{"compound": "Pt2SiGe3", "space_group": "P3m1", "method": "r²SCAN", "lowest optical-branch frequency at the BZ center (negative for an imaginary mode) [1/cm]": 19.40}